Computed values

compound; symmetry; theory; result
C4H12AlF5N10; Fdd2, orthorhombic; r²SCAN+rVV10; "hydrostatic pressure coefficient of the energy gap -26.8 meV/GPa; theoretical volumetric deformation potential of the energy gap 0.93 eV; theoretical dE_g^dir/d ln V -0.36 eV; bulk modulus of elasticity 34.7 GPa"
Ca2GaAl7; P4mm; r²SCAN; "reflectivity at 450 nm 63 %; reflectivity at 550 nm 60 %; reflectivity at 633 nm 59 %; reflectivity at 650 nm 58 %"